{"formula": "Ir5In2Sn5", "sg": "I4mm", "xc": "r²SCAN", "crystallographic density D_x [g/cm^3]": 12.40, "signed distance to the hull of all other phases (positive above) [meV per atom]": 29, "E_coh per atom [eV/atom]": 4.99, "DOS at E_F [per eV per atom]": 0.54}